Calculated properties

According to r2SCAN, Rb3TaTe4 in I-43m has a conventional cell volume of 698.4 Å³ and a number of formula units Z of 2. According to PET-MAD-S 1.6 (machine-learned potential), monoclinic AuPd2 in C2/c has a conventional cell volume of 191.5 Å³ and a number of formula units Z of 4. According to PBE+D3(BJ), zinc oxide has a unit cell volume (Z = 2) of 48.24 Å³ and a volume per atom of 12.06 Å³. At the PBEsol level, tetragonal Ba2PSb2Sc2 in I4/mmm shows a cell volume (14 atoms) of 421.9 Å³. At the optB88-vdW level, trigonal Cd2Hg2S3Te in P3m1 shows a unit cell volume of 229.7 Å³ and a number of formula units Z of 1. According to r2SCAN, Ti5PtZn2 in I4/mmm has a unit-cell volume (16 atoms) of 252.6 Å³. At the r2SCAN level, Ti15OsSi16 in Cm shows a volume of the conventional unit cell (Z = 2) of 935.0 Å³. According to r²SCAN+SOC, hexagonal HfN4TiZr2 in P-6m2 has a conventional cell volume of 90.55 Å³, a number of formula units Z of 1 and a volume per atom of 11.32 Å³.